GGA-PBEsol gives antimony on the bismuth site (SbBi) in indium bismuth selenide In3Bi3Se8 (space group R-3m) (on 1 of 6 sublattice sites) a mean density of states in a window of roughly ±0.4 eV centred on E_F of 0.248 states/eV per atom.
r²SCAN gives LuNi5 (space group P6/mmm) a magnetic moment at the Lu site of -0.06 Bohr magnetons.
r²SCAN gives Ag3P2O7 (space group Imma) a ΔE to next VB (same spin) of 0.19 eV.
r2SCAN+rVV10 gives I4mm BaSrTi2O6(100) [perovskite (110)] on a Fd-3m MgAl2O4(110) substrate an interfacial work of separation of 2.75 J m-2, a shortest film–substrate distance of 1.82 Å and an interface dipole of -0.448 eV.
r2SCAN+rVV10 gives RbGdTeS (space group R3m) a mean Bader effective charge Q_B of Rb of 0.78 e, a mean Bader effective charge Q_B of Gd of 1.85 e, a mean Bader effective charge Q_B of Te of -1.24 e and a mean Bader effective charge Q_B of S of -1.39 e.
r²SCAN gives Ta4Mo3 (space group I4/mmm) a tantalum 5d density of states at the Fermi energy per eV per tantalum atom of 0.63 and a molybdenum 4d density of states at the Fermi energy per eV per molybdenum atom of 0.90.
r²SCAN gives the cobalt indium titanium sulfide CoInTiS3 (space group P21/m) an average volume per atom of 20.5 Å³/atom.
HSE gives PuO2(SO4) (space group P21/c) a calculated direct band gap of 3.18 eV.
r2SCAN+rVV10 gives the Mo-Ir-Ga compound Mo3Ir3Ga (space group P63/m) a bulk modulus B_0 of 299 GPa.
HSE gives alpha-Co (space group P63/mmc) (+1% strain applied along the [1-100] axis) (remark: doubtful: the cell isn't fully relaxed) a calculated VBM–CBM gap of 0.00 eV. Measurements on unstrained Co (P63/mmc) find a band gap of 0 eV (a metal, no gap).
r²SCAN gives SrSnIrO6 (space group P-31c) a ΔE to next VB (same spin) of 0.00 eV.
r2SCANh predicts that Zn3As2 (space group P42/nmc) has a formation energy per atom of -0.25 eV/atom. Measurements on it find a formation enthalpy of -136 kJ/mol.